Calculated properties

Formula, Symmetry, Theory, Remark, Result
Al1 Na3 P2, I-42d, r²SCAN, -, unit cell volume (24 atoms) 502.8 Å³
Mn2 Si2 Sr1, Fmmm, AM05, -, conventional cell volume (20 atoms) 338.3 Å³
Br2 Cl1 Cs2 I3 Pb1, Fmm2, r²SCAN+rVV10, -, cell volume V 1427 Å³; number of formula units Z 4
bcc Ar, Im-3m, HSE06+D3, doubtful: two programs disagree under rVV10, unit cell volume 86.48 Å³; number of atoms in the cell 2
Ca3 Pt1 Sr1, Pm-3m, r²SCAN, -, unit cell volume 186.8 Å³; number of atoms in the cell 5
Be1 O4 S1, F-43m, r²SCAN, -, unit cell volume 354.0 Å³; number of formula units Z 4
Bi1 O6 Si2 Tl1, P-1, r²SCAN, -, cell volume 315.0 Å³; number of formula units Z 2; volume per atom 15.75 Å³
Al4 Au1 Cu6 Ga3 O14, R3, r²SCAN, -, "unit cell volume (hexagonal axes, 84 atoms) 879.5 Å³; volume per atom 10.47 Å³"
galena (PbS), Fm-3m, HSE06, -, cell volume (8 atoms) 212.6 Å³
Au1 Nb1 Ti2, P42/mmc, r²SCAN+rVV10, -, unit cell volume (Z = 2) 134.2 Å³
SrC2-II, -, r²SCAN+rVV10, -, unit cell volume (Z = 4) 227.5 Å³
Pt2Al, Fm-3m, HSE12s, -, unit cell volume (12 atoms) 189.7 Å³